DFT results

WNi (space group P2_1/m, no. 11); r²SCAN; cell volume V (4 atoms) 52.20 Å³; volume per atom 13.05 Å³
W2NiB2 (space group Immm); r²SCAN; cell volume V (10 atoms) 102.3 Å³
Ga4BAs5 (space group I-4, no. 82); GFN1-xTB (tight binding); cell volume V 426.7 Å³; number of atoms in the cell 20
ZnCd4Se5 (space group R3m); r²SCAN; cell volume V (hexagonal axes) 827.7 Å³; number of formula units Z 3; volume per atom 27.59 Å³
KBeP (space group P4/nmm, no. 129); r2SCAN+rVV10; cell volume V 115.3 Å³; number of atoms in the cell 6
InAl2As3 (space group Imm2, no. 44); GGA-PBE; cell volume V 304.0 Å³; number of formula units Z 2; volume per atom 25.33 Å³
Gd2Sn2O7 (space group Fd-3m, no. 227); HSE06; cell volume V (Z = 8) 1146 Å³
TaP (space group P-6m2, no. 187); r²SCAN; cell volume V (Z = 1) 31.57 Å³
Sr3Te4 (space group C2/m); r2SCAN+rVV10; cell volume V (Z = 2) 532.7 Å³
Ti2MoPd (space group P4/mmm, no. 123); N12; cell volume V (4 atoms) 61.55 Å³
CdInNO (space group Pmc2_1, no. 26); PBEsol+U+D4; cell volume V (8 atoms) 125.2 Å³
GaAlS3 (space group P2_1/m, no. 11); r2SCAN+rVV10; cell volume V 208.7 Å³; number of atoms in the cell 10
Hf4InC2S (space group P-6m2, no. 187); r²SCAN; cell volume V (Z = 1) 129.8 Å³
ZrIn2Al (space group I4/mmm, no. 139); r²SCAN; cell volume V (8 atoms) 165.1 Å³; volume per atom 20.64 Å³
Mn2IrCo2NiGa2 (space group P-4m2); r²SCAN; cell volume V (Z = 1) 99.08 Å³
Sc2In2AlN5 (space group Cm, no. 8); GGA-PBEsol; cell volume V (20 atoms) 223.6 Å³; volume per atom 11.18 Å³
Cu2ZnSiTe2S2 (space group Fmm2); r2SCAN+rVV10; cell volume V 695.0 Å³; number of atoms in the cell 32
UZrIr6 (space group P4/mmm, no. 123); r²SCAN; cell volume V 127.0 Å³; number of atoms in the cell 8
MgHgZn3S5 (space group R3m, no. 160); HSE06; cell volume V (hexagonal axes) 649.4 Å³; number of atoms in the cell 30
NbRuSi (space group F-43m); PET-OMAD-S (machine-learned potential); cell volume V 200.0 Å³; number of formula units Z 4
LiBaI2Br (space group Cmcm); r²SCAN; cell volume V (20 atoms) 696.6 Å³
Ge3SnSeTe3 (space group P4/mmm, no. 123); OFR2; cell volume V 210.0 Å³; number of formula units Z 1
AlGaN2 (space group P3m1, no. 156); SevenNet-0 (machine-learned potential); cell volume V 44.65 Å³; number of formula units Z 1
SbScO3 (space group R3m, no. 160); r²SCAN; cell volume V (hexagonal axes) 222.9 Å³; number of formula units Z 3; volume per atom 14.86 Å³